Formula & Space group & Functional & Result \\
\hline
Mg2BiS & R-3m & r2SCAN meta-GGA & interband ε2 (0.5 eV) 1.1; interband ε2 (0.75 eV) 0.78; interband ε2 (1 eV) 0.64; interband ε2 (1.25 eV) 0.60; interband ε2 (1.5 eV) 3.5; interband ε2 (2 eV) 8.1 \\
Ca$_{8}$Pt$_{2}$Sn & C2/m & r2SCAN meta-GGA & interband ε2 (0.5 eV) 35; interband ε2 (0.75 eV) 36; interband ε2 (1 eV) 28; interband ε2 (1.25 eV) 26; interband ε2 (1.5 eV) 19; interband ε2 (2 eV) 13 \\
C$_{3}$Ta$_{4}$ & C2/m & r2SCAN meta-GGA & interband ε2 (3 eV) 14; interband ε2 (5 eV) 11 \\
RhCu6 & R-3m & r2SCAN meta-GGA & interband ε2 (0.5 eV) 93; interband ε2 (0.75 eV) 53; interband ε2 (1 eV) 46; interband ε2 (1.25 eV) 43; interband ε2 (1.5 eV) 33; interband ε2 (2 eV) 18 \\
Al$_{3}$La$_{2}$Ru & P6$_{3}$/mmc & r2SCAN meta-GGA & interband ε2 (3 eV) 18; interband ε2 (5 eV) 6.7 \\
TiCu4Zn & Pmmm & r2SCAN meta-GGA & interband ε2 (3 eV) 13; interband ε2 (5 eV) 7.3 \\
Au$_{5}$Mg$_{6}$Sn & Immm & r2SCAN meta-GGA & interband ε2 (0.5 eV) 160; interband ε2 (0.75 eV) 85; interband ε2 (1 eV) 62; interband ε2 (1.25 eV) 40; interband ε2 (1.5 eV) 28; interband ε2 (2 eV) 11 \\
Ag$_{3}$Pd$_{2}$Y & P6/mmm & r2SCAN meta-GGA & interband ε2 (0.5 eV) 84; interband ε2 (0.75 eV) 60; interband ε2 (1 eV) 30; interband ε2 (1.25 eV) 17; interband ε2 (1.5 eV) 9.9; interband ε2 (2 eV) 8.7 \\
MgIrPdZn & F-43m & r2SCAN meta-GGA & interband ε2 (3 eV) 8.9; interband ε2 (5 eV) 6.0 \\
AgCuLaY & P4mm & r2SCAN meta-GGA & interband ε2 (3 eV) 7.5; interband ε2 (5 eV) 6.7 \\
As$_{4}$La$_{2}$Sn & P$\bar{4}$m2 & r2SCAN+rVV10 & interband ε2 (3 eV) 14; interband ε2 (5 eV) 7.4 \\
SrZn4Si3 & P4/mmm & r2SCAN meta-GGA & interband ε2 (0.5 eV) 54; interband ε2 (0.75 eV) 20; interband ε2 (1 eV) 11; interband ε2 (1.25 eV) 10; interband ε2 (1.5 eV) 16; interband ε2 (2 eV) 26 \\